B3 magnesium sulphide
functional: Boltzmann equation in r²SCAN+rVV10
r2SCAN Boltzmann-transport lattice thermal conductivity anisotropy (highest/lowest direction) at 300 K: 1.00
lowest directional κL at 300 K (r2SCAN, phonon BTE): 41.91 W/(m·K)
mean relative phonon linewidth at 300 K (dispersion-corrected r2SCAN): 0.7 %
mean κ_lat at T = 300 K obtained by solving the phonon Boltzmann equation with r2SCAN force constants: 41.91 W/(m·K)